DFT results

Calculations on a substitutional F impurity at the O site (F_O) in zinc orthoarsenate in P2₁/c, No. 14 (Wyckoff 4e, fractional coordinates (0.28, 0.64, 0.47), defect formation energy minimized over allowed chemical potentials) with r2SCAN with HSE06 band edges yield a formation energy in the +1 charge state with the Fermi level at the valence band maximum of -1.60 eV and a formation energy in the -1 charge state with the Fermi level at the valence band maximum of 4.98 eV. With r2SCAN with HSE06 band edges, we obtain for a substitutional Cl impurity at the O site (Cl_O) in Li₂Mg₂(SO₄)₃ in Pbcn, No. 60 (position 8d, fractional coordinates 0.06, 0.45, 0.64, growth limit with the lowest E_form for this defect) a formation energy in the +1 charge state with the Fermi level at the valence band maximum of -0.79 eV, a formation energy in the 0 charge state with the Fermi level at the valence band maximum of 2.02 eV and a formation energy in the -1 charge state with the Fermi level at the valence band maximum of 5.96 eV. Calculations on a substitutional C impurity at the Sb site (C_Sb) in CdAl₄Sb₄S in R3m, No. 160 (Wyck. 3a, frac. coords. 0 0 0.74, most defect-favoring growth limit) with r2SCAN+rVV10 with HSE06 band edges yield a formation energy in the 0 charge state with the Fermi level at the valence band maximum of 2.69 eV and a formation energy in the -1 charge state with the Fermi level at the valence band maximum of 2.74 eV. Calculations on the O self-interstitial (Oᵢ) in layered perovskite lanthanum dititanate in P2₁, No. 4 (growth conditions giving the lowest defect formation energy) with r2SCAN with HSE06 band edges yield a formation energy in the 0 charge state with the Fermi level at the valence band maximum of 1.87 eV, a formation energy in the -1 charge state with the Fermi level at the valence band maximum of 5.09 eV and a formation energy in the -2 charge state with the Fermi level at the valence band maximum of 6.91 eV. With r2SCAN+rVV10 with HSE06 band edges, we obtain for antisite Hf on the Ti sublattice (Hf_Ti) in Hf₂TiS₆ in C2/m, No. 12 (growth conditions giving the lowest defect formation energy) (remark: Its formation energy is below zero at every Fermi level, so either the crystal takes up this defect in bulk, or a competing phase that would limit it isn't listed) a formation energy in the 0 charge state with the Fermi level at the valence band maximum of -0.14 eV. With r2SCAN with HSE06 band edges, we obtain for N vacancy in BeAl2SiN4 in I-42m (in the growth that favours it most) a formation energy in the +3 charge state with the Fermi level at the valence band maximum of -2.88 eV, a formation energy in the +2 charge state with the Fermi level at the valence band maximum of -2.06 eV, a formation energy in the +1 charge state with the Fermi level at the valence band maximum of -1.00 eV, a formation energy in the 0 charge state with the Fermi level at the valence band maximum of 3.23 eV and a formation energy in the -1 charge state with the Fermi level at the valence band maximum of 8.03 eV. Calculations on Mg on Sn's site in Mg2SnGeN4 in Pmn21 (in equilibrium with the phases into which the crystal would decompose) with r2SCAN with HSE06 band edges yield a formation energy in the +1 charge state with the Fermi level at the valence band maximum of 3.47 eV, a formation energy in the -1 charge state with the Fermi level at the valence band maximum of 4.03 eV and a formation energy in the -2 charge state with the Fermi level at the valence band maximum of 5.63 eV. Calculations on an interstitial H atom (Hᵢ) in magnesium orthosilicate in Cmc2₁, No. 36 (growth conditions giving the lowest defect formation energy) with r2SCAN with HSE06 band edges yield a formation energy in the +1 charge state with the Fermi level at the valence band maximum of -1.69 eV and a formation energy in the -1 charge state with the Fermi level at the valence band maximum of 7.17 eV. With r2SCAN with HSE06 band edges, we obtain for Cl on O's site in Mg3V2O8 in R-3m (site 18h at 0.15 0.85 0.58, in the growth that favours it most) a formation energy in the +1 charge state with the Fermi level at the valence band maximum of -1.20 eV, a formation energy in the 0 charge state with the Fermi level at the valence band maximum of 1.67 eV and a formation energy in the -1 charge state with the Fermi level at the valence band maximum of 6.73 eV. Calculations on a substitutional F impurity at the Se site (F_Se) in olivine-type Ca₂SiSe₄ (Wyckoff 4c, x = 0.41, y = 0.25, z = 0.25, in the chemical potential limit that most favors the defect) with r2SCAN+rVV10 with HSE06 band edges (remark: further charges may be stable) yield a formation energy in the +1 charge state with the Fermi level at the valence band maximum of -0.15 eV, a formation energy in the 0 charge state with the Fermi level at the valence band maximum of 1.94 eV and a formation energy in the -1 charge state with the Fermi level at the valence band maximum of 3.87 eV. With r2SCAN with HSE06 band edges, we obtain for a substitutional Co impurity at the Ga site (Co_Ga) in Sr₅Ga₆O₁₄ in P2₁/c, No. 14 (Wyckoff 4e, fractional coordinates (0.1, 0.73, 0.74), defect formation energy minimized over allowed chemical potentials) a formation energy in the +2 charge state with the Fermi level at the valence band maximum of -1.02 eV, a formation energy in the +1 charge state with the Fermi level at the valence band maximum of -1.22 eV, a formation energy in the -1 charge state with the Fermi level at the valence band maximum of 3.71 eV and a formation energy in the -2 charge state with the Fermi level at the valence band maximum of 9.04 eV. Calculations on a substitutional Al impurity at the Si site (Al_Si) in ordered MgSn₀.₅Si₀.₅P₂ in I-4, No. 82 (growth conditions giving the lowest defect formation energy) with r2SCAN with HSE06 band edges (remark: further charges may be stable) yield a formation energy in the 0 charge state with the Fermi level at the valence band maximum of 1.35 eV and a formation energy in the -1 charge state with the Fermi level at the valence band maximum of 1.73 eV. Calculations on a substitutional Li impurity at the Cd site (Li_Cd) in CdBeS₂ in I-42d, No. 122 (growth conditions giving the lowest defect formation energy) with r2SCAN with HSE06 band edges yield a formation energy in the +1 charge state with the Fermi level at the valence band maximum of 0.75 eV, a formation energy in the 0 charge state with the Fermi level at the valence band maximum of 1.07 eV and a formation energy in the -1 charge state with the Fermi level at the valence band maximum of 1.55 eV. Calculations on C on O's site in LiTa3O8 in C2/c (site 8f at 0.12 0.2 0.6, in the growth that favours it most) with r2SCAN with HSE06 band edges (remark: further charges may be stable) yield a formation energy in the +4 charge state with the Fermi level at the valence band maximum of -7.32 eV, a formation energy in the +3 charge state with the Fermi level at the valence band maximum of -4.04 eV, a formation energy in the +2 charge state with the Fermi level at the valence band maximum of -1.65 eV, a formation energy in the +1 charge state with the Fermi level at the valence band maximum of 1.61 eV, a formation energy in the 0 charge state with the Fermi level at the valence band maximum of 4.93 eV and a formation energy in the -1 charge state with the Fermi level at the valence band maximum of 7.91 eV. Calculations on a substitutional Cl impurity at the O site (Cl_O) in germanium(II) oxide in Pca2₁, No. 29 (growth conditions giving the lowest defect formation energy) with r2SCAN+rVV10 with HSE06 band edges (remark: further charges may be stable) yield a formation energy in the +1 charge state with the Fermi level at the valence band maximum of 0.57 eV, a formation energy in the 0 charge state with the Fermi level at the valence band maximum of 2.20 eV and a formation energy in the -1 charge state with the Fermi level at the valence band maximum of 3.79 eV. Calculations on a Ga vacancy defect (Vac_Ga) in MgGa₂GeN₄ in I-42m, No. 121 (growth conditions giving the lowest defect formation energy) with r2SCAN with HSE06 band edges yield a formation energy in the +2 charge state with the Fermi level at the valence band maximum of 5.50 eV, a formation energy in the +1 charge state with the Fermi level at the valence band maximum of 6.59 eV, a formation energy in the -2 charge state with the Fermi level at the valence band maximum of 10.98 eV and a formation energy in the -3 charge state with the Fermi level at the valence band maximum of 13.74 eV. Calculations on a substitutional C impurity at the O site (C_O) in Y(SeO₃)F in P2₁/m, No. 11 (Wyckoff 2e, fractional coordinates (0.08, 0.25, 0.48), defect formation energy minimized over allowed chemical potentials) with r2SCAN with HSE06 band edges (remark: further charges may be stable) yield a formation energy in the +1 charge state with the Fermi level at the valence band maximum of 5.91 eV, a formation energy in the 0 charge state with the Fermi level at the valence band maximum of 7.12 eV and a formation energy in the -2 charge state with the Fermi level at the valence band maximum of 13.75 eV. With r2SCAN with HSE06 band edges, we obtain for a substitutional N impurity at the S site (N_S) in BaPt₂S₃ in P4₁2₁2, No. 92 (Wyck. 4a, frac. coords. 0.74 0.74 0, most defect-favoring growth limit) a formation energy in the -1 charge state with the Fermi level at the valence band maximum of 3.47 eV. Calculations on Mg on Zn's site in MgZn2S3 in Imm2 (in the growth that favours it most) with r2SCAN with HSE06 band edges yield a formation energy in the +2 charge state with the Fermi level at the valence band maximum of 0.95 eV, a formation energy in the 0 charge state with the Fermi level at the valence band maximum of 0.08 eV and a formation energy in the -2 charge state with the Fermi level at the valence band maximum of 8.39 eV. With r2SCAN with HSE06 band edges, we obtain for a substitutional Si impurity at the B site (Si_B) in Bi(BF₄)₃ in P6₃/m, No. 176 (growth conditions giving the lowest defect formation energy) (remark: further charges may be stable) a formation energy in the +1 charge state with the Fermi level at the valence band maximum of -4.16 eV. Calculations on a C vacancy defect (Vac_C) in wurtzite silicon carbide (growth conditions giving the lowest defect formation energy) with r2SCAN with HSE06 band edges yield a formation energy in the +2 charge state with the Fermi level at the valence band maximum of 0.99 eV, a formation energy in the +1 charge state with the Fermi level at the valence band maximum of 2.65 eV, a formation energy in the 0 charge state with the Fermi level at the valence band maximum of 4.54 eV, a formation energy in the -1 charge state with the Fermi level at the valence band maximum of 7.20 eV, a formation energy in the -2 charge state with the Fermi level at the valence band maximum of 9.92 eV and a formation energy in the -3 charge state with the Fermi level at the valence band maximum of 14.08 eV. Calculations on a substitutional Er impurity at the Sc site (Er_Sc) in Sc₁₁Nb₃O₂₄ in P1, No. 1 (Wyck. 1a, frac. coords. 0.04 0.39 0.57, most defect-favoring growth limit) with r2SCAN with HSE06 band edges (remark: further charges may be stable) yield a formation energy in the 0 charge state with the Fermi level at the valence band maximum of 0.56 eV. With r2SCAN with HSE06 band edges, we obtain for a substitutional N impurity at the Se site (N_Se) in ordered BeSe₀.₅S₀.₅ in I-42d, No. 122 (growth conditions giving the lowest defect formation energy) a formation energy in the 0 charge state with the Fermi level at the valence band maximum of 2.83 eV and a formation energy in the -1 charge state with the Fermi level at the valence band maximum of 2.97 eV. With r2SCAN+rVV10 with HSE06 band edges, we obtain for a Ge vacancy defect (Vac_Ge) in GeSiS₃ in P2₁/c, No. 14 (growth conditions giving the lowest defect formation energy) (remark: further charges may be stable) a formation energy in the 0 charge state with the Fermi level at the valence band maximum of 1.67 eV, a formation energy in the -1 charge state with the Fermi level at the valence band maximum of 2.36 eV and a formation energy in the -2 charge state with the Fermi level at the valence band maximum of 3.73 eV.